[r²SCAN] trigonal Ca2SnSe3 (space group P-3m1, trigonal): V/N = 26.9 Å³/atom
[PET-OMat-S (machine-learned potential)] tetragonal Li3AgSc8Ni4 (space group I4/mmm, tetragonal): elastic constant C44 = 35.06 GPa, isotropic Poisson ratio (VRH) = 0.279, aggregate compressional wave velocity V_P = 4.995 km s⁻¹, polycrystalline transverse sound velocity = 2.766 km s⁻¹, elastic-constant Debye temperature T_D = 347.1 K
[r2SCAN+rVV10 with HSE06 band edges] cubic Li3TlTiS4 (space group P-43m, cubic), Nb(Ti) defect: transition level ε(+1/0) measured from the VBM = 2.62 eV, transition level ε(+1/0) measured down from the CBM = 0.99 eV, transition level ε(0/-1) measured from the VBM = 3.24 eV, transition level ε(0/-1) measured down from the CBM = 0.36 eV
[r²SCAN] Mn4NbGa3 (space group I4/mmm): ΔH_f = -0.22 eV per atom
[r²SCAN] orthorhombic VMnRhIr (space group Pmmm, orthorhombic): calculated SOC-corrected band gap = 0.00 eV
[TM] B1 yttrium nitride, +0.75% uniaxial strain along [001]: strain energy = 0.697 meV per atom, uniaxial normal stress (compression negative) = 2.229 GPa
[r2SCAN+SOC] monoclinic InF2 (space group C2/c, monoclinic): number density of carriers of each sign without doping at 900 K = 1.9e+16 cm⁻³
[r²SCAN] tetragonal ScZr12Zn3 (space group P4/mmm, tetragonal): mean Sc Bader volume = 13.3 Å³, mean Zr Bader volume = 21.4 Å³, mean Zn Bader volume = 23.1 Å³
[HSE] wurtzite gallium nitride, As(N)-Mn(Ga) (remark: shallow levels aren't counted): most positive stable charge state = 2 e, minimum stable charge = -1 e
[r²SCAN] (100)-oriented cubic Gd4MgRh surface (space group F-43m, cubic), outermost layer 2 Mg, subsurface Gd and 4 Gd: electron work function = 3.36 eV
[r2SCAN+rVV10] C12HNF10 (space group C2): ΔH_f = -0.77 eV per atom
[r²SCAN] trigonal lithium niobate: net spin moment = 0.00 μB per atom
[r2SCAN+rVV10] PbGa2I6 (space group R3): energy separation ΔE to the next valence band = 0.71 eV
[GGA-PBEsol] Nb6Mn7 (space group R-3m), (10-11) surface, 8.2 Å film: net spin moment = 0.38 μB per atom
[GGA-PBEsol] rhombohedral GaAl4N2As3 (space group R3m, rhombohedral), +0.75% biaxial strain in the (0001) plane: lowest zone-center optical phonon frequency (negative if imaginary) = 46.45 cm^-1
[r²SCAN] Ca3Rh2As4 (space group C2/m): C46 = 15.5 GPa